Calculated properties

Q: What does DFT (r2SCAN) give for AgGeF6 (space group P-1)?
A: The E_hull is 0.0 meV per atom, the atomization energy per atom is 3.65 eV per atom and the calculated density is 4.72 g cm⁻³.

Task: estimate the DFT (r2SCAN) result for KRhAs2O7 (space group P-1).
Answer: E_hull 0.0 meV per atom, atomization energy per atom 4.28 eV per atom and calculated density 4.35 g cm⁻³

Task: estimate the r2SCAN+U result for the lithium zinc cobalt fluoride Li2ZnCoF6 (space group R3, #146).
Answer: total magnetic moment per atom 0.30 μ_B/atom

Q: What does r2SCAN with HSE06 band edges give for interstitial O in Ca3Al2O6 (space group I4/mmm) (remark: further charges may be stable)?
A: The zero-phonon line energy E_ZPL for capture of an electron by the defect with charge -1 is 3.31 eV, the lattice relaxation energy for electron capture by the -1 charge state is 1.19 eV, the mean phonon energy E_ph for capture of an electron by the -1 charge state is 71 meV, the Huang–Rhys factor (lower bound) for electron capture in the -1 charge state is 16.7, the classical electron capture barrier ΔE_b (initial charge -1) is 0.94 eV and the peak photon energy emitted if electron capture by the -1 charge state is radiative is 2.12 eV.

Q: What does DFT (r2SCAN) give for Y3Ag2Zn7 (space group R-3m)?
A: The R at λ = 450 nm is 33 %, the R at λ = 550 nm is 53 %, the R at λ = 633 nm is 70 % and the R at λ = 650 nm is 71 %.

Task: estimate the DD-r2SCANH with spin-orbit coupling result for barium iodate (space group Pbcn, #60).
Answer: computed band gap 5.49 eV

Q: What does DFT (r2SCAN) give for intermetallic MgNbNi4 (space group F-43m, #216)?
A: The elastic modulus c11 is 279 GPa, the elastic modulus c12 is 141 GPa and the elastic modulus c44 is 107 GPa.

Task: estimate the DFT (r2SCAN) result for PdTiF6 (space group R-3).
Answer: percent expansion of the a axis for 1% volume expansion 0.52 and relative change in cell parameter c (%) for a relative volume change of 1% -0.04

Task: estimate the DFT (r2SCAN) result for CuAlTeS (space group I212121, #24) (temp. 300 K).
Answer: grain-interior phonon thermal conductivity parallel to a at 100 nm grain size 2.2 W/(m K), lattice thermal conductivity along the b axis within a single 100 nm grain 2.0 W/(m K) and lattice contribution to the thermal conductivity along c within one grain of size 100 nm 1.9 W/(m K)

Q: What does r2SCAN + spin-orbit coupling give for sulfuryl difluoride (space group P41212, #92)?
A: The spin splitting of the valence band is 7 meV, the valence-band spin-splitting strength α_v is 0.07 eV Å and the spin splitting of the conduction band is 0.00 meV.

Q: What does r2SCAN + spin-orbit coupling give for holes in Cu2ZnSiSe4 (space group I-42m) (remark: The undoped crystal's own electrons and holes change the coefficient by 10 μV/K or more up to 10¹⁸ per cm³ at 900 K, and the second set's often at heavier doping and lower temperature too. Those values hang on the gap, and on giving electrons and holes the same relaxation time. r2SCAN usually makes a gap too narrow. HSE06 gives these bands a gap of 1.50 eV)?
A: The thermoelectric power at 300 K and a carrier density of 1e+18 cm⁻³ is 511 μV/K, the thermoelectric power at 300 K and a carrier density of 1e+19 cm⁻³ is 321 μV/K, the thermoelectric power at 300 K and a carrier density of 1e+20 cm⁻³ is 160 μV/K and the thermoelectric power at 300 K and a carrier density of 1e+21 cm⁻³ is 71 μV/K.

Q: What does r2SCAN+U give for the potassium cerium plutonium oxide K2CePuO4 (space group P2/m, #10)?
A: The E_hull is 0.0 meV per atom and the calculated density is 6.18 g cm⁻³.

Task: estimate the DFT (r2SCAN) result for K2CdCr2O8·2H2O (space group P-1).
Answer: ratio of bulk modulus to shear modulus 2.14, longitudinal elastic wave velocity (v_l) 4.38 km s⁻¹, sound velocity v_T (shear mode) 2.35 km s⁻¹, average speed of sound 2.62 km s⁻¹, Debye temperature 333 K and minimum lattice contribution to the thermal conductivity 0.92 W/(m K)

Task: estimate the r2SCAN+rVV10 result for intermetallic NdCu2Sn2 (space group C2/m, #12).
Answer: bulk modulus K 92 GPa

Task: estimate the DFT (r2SCAN) result for the yttrium scandium sulfide YSc6S8 (space group Fm-3m, #225).
Answer: electron–phonon mass-enhancement parameter λ 0.43, relative contribution of the three lowest phonon branches to λ 6 %, superconducting T_c 0.69 K, superconducting Tc from anisotropic theory 0.91 K, McMillan T_c 0.77 K and Tc (Allen-Dynes) 0.78 K

Task: estimate the DFT (LDA) result for intermetallic Zr3Ir2Cu (space group P4/mmm, #123).
Answer: near-Fermi-level density of states (DOS, window half-width ≈ 0.2 eV) 0.708 states/eV per atom